Formula  Space group  Case  Theory  Remark  Result
Al3InSbAs3  No. 156  (0001) in-plane biaxial strain of -1%  PBEsol  -  electron effective mass m* 0.08 m₀
GaZnBa  No. 12  -  r2SCAN  -  second-order elastic constant C46 5.5 GPa
TaAg3Te2Se2  No. 35  -  r2SCAN+rVV10  -  Pugh ratio (K/G) 2.27; longitudinal speed of sound 2.46 km s⁻¹; transverse elastic wave velocity vt 1.29 km s⁻¹; mean sound velocity vm 1.45 km s⁻¹; θ_Debye 138 K; lower limit of lattice thermal conductivity 0.29 W/m·K
RhNiTlCl6  No. 149  -  r2SCAN+U+rVV10  -  ΔE_hull 44 meV per atom; volumetric mass density 4.17 g/cm3; SOC-corrected formation energy -0.937 eV per atom
Mo4O24P5  No. 9  -  r2SCAN+U  -  spontaneous magnetization 0.024 T
In4Fe8Y  No. 139  -  r2SCAN  -  volumetric mass density 7.84 g/cm3; energy relative to the most stable decomposition products 187 meV per atom; cohesive energy per atom 3.90 eV per atom; Fermi-level density of states 0.49 per eV per atom
Pd2BiTe3  No. 164  -  r2SCAN+rVV10  metallic, and in good metals electrons carry most of the heat  Pugh ratio (K/G) 2.64; longitudinal speed of sound 3.24 km s⁻¹; transverse elastic wave velocity vt 1.63 km s⁻¹; mean sound velocity vm 1.82 km s⁻¹; θ_Debye 185 K; lower limit of lattice thermal conductivity 0.42 W/m·K
InGaN2(100) (Pmc21) [wurtzite (11-20)] with a Co2MnAl(100) (Fm-3m) overlayer  -  -  r2SCAN+rVV10  this method failed a lab check: work of separation  work of separation W_sep 2.44 J m⁻²
Mn3MoTi2  No. 123  -  r2SCAN  -  worst-axis ρ0λ 15.5 ×10⁻¹⁶ Ω m²; spin polarisation of the current -18 %
Li4Ca(BO3)2  Pnnm  Na on Ca's site, in the growth that favours it most  r2SCAN with HSE06 band edges  further charges may be stable  ΔEf(q = 0) with the Fermi energy at the VBM 1.08 eV; ΔEf(q = -1) with the Fermi energy at the VBM 2.86 eV
InAu2Pd  No. 119  -  PBEsol  -  compression modulus 155 GPa
Ca2Al2SiO7  P21  -  r2SCAN  signs depend on the cell's orientation  second-order NLO tensor element d22 0.27 pm/V; second-order NLO tensor element d14 0.20 pm/V; second-order NLO tensor element d23 -0.15 pm/V; second-order NLO tensor element d16 0.15 pm/V